Formula; Symmetry; Functional; Result
SrMgLaIn; No. 99; optB88-vdW; volume of the unit cell (4 atoms) 130.3 Å³
ordered ScNbSn0.75Ge0.25; No. 107; HSE12s+SOC; "volume of the unit cell 500.6 Å³; number of atoms in the cell 24"
CdMg4S3Te2; Imm2; mBEEF; "volume of the unit cell 540.9 Å³; number of formula units Z 2; volume per atom 27.04 Å³"
K2PdSe2; No. 71; B3PW91; "volume of the unit cell 278.5 Å³; number of formula units Z 2"
ordered Ge0.0625Si0.9375; No. 1; HSE06; "volume of the unit cell 648.6 Å³; number of atoms in the cell 32"
Cu3MgScSe4; P-43m; r2SCAN; volume of the unit cell (Z = 1) 196.7 Å³
Cd16Ge16AsN31; No. 1; r2SCANh; "volume of the unit cell (Z = 1) 851.2 Å³; volume per atom 13.30 Å³"
Nb3MoW; No. 63; r2SCAN+rVV10+SOC; volume of the unit cell (Z = 4) 337.3 Å³
LuYRh4; No. 216; r2SCAN+rVV10; "volume of the unit cell (24 atoms) 410.2 Å³; volume per atom 17.09 Å³"
MgBeZn4S6; No. 8; r2SCAN; "volume of the unit cell 458.3 Å³; number of formula units Z 2; volume per atom 19.10 Å³"
LiBiS3; No. 167; PBEsol; "volume of the unit cell (hexagonal axes, 30 atoms) 648.5 Å³; volume per atom 21.62 Å³"
ordered Ba0.875Sr0.125GeO3; No. 1; HSE06; volume of the unit cell (40 atoms) 678.8 Å³
Au3AgIn3Sn2; No. 20; r2SCAN; "volume of the unit cell 844.3 Å³; number of atoms in the cell 36"
NaLiZn2P2; P63mc; r2SCAN+rVV10; volume of the unit cell (12 atoms) 222.7 Å³
HfZr2TiO8; No. 65; SevenNet-l3i5 (machine-learned potential); "volume of the unit cell 300.1 Å³; number of formula units Z 2"
SrAu2As4; No. 70; r2SCAN; "volume of the unit cell 1403 Å³; number of atoms in the cell 56"
CoPdGeSi; P21; PBEsol; "volume of the unit cell 103.9 Å³; number of atoms in the cell 8"
Ta5B6; Cmmm; PBEsol; "volume of the unit cell 231.5 Å³; number of formula units Z 2"
TiNb2O5; No. 9; r2SCAN+U; volume of the unit cell (96 atoms) 1092 Å³
Mg2Pb; Fm-3m; PET-OMat-S (machine-learned potential); volume of the unit cell (12 atoms) 330.2 Å³
Sr2MgTeO6; No. 12; r2SCAN; "volume of the unit cell 497.6 Å³; number of formula units Z 4; volume per atom 12.44 Å³"
W4Ta3Mo9; No. 221; r2SCAN; "volume of the unit cell (Z = 1) 257.7 Å³; volume per atom 16.10 Å³"
Ca2Mn3O8; No. 12; r2SCAN+U; volume of the unit cell (26 atoms) 300.0 Å³
Hf2Ru; No. 123; PBEsol; "volume of the unit cell 108.4 Å³; number of formula units Z 2; volume per atom 18.07 Å³"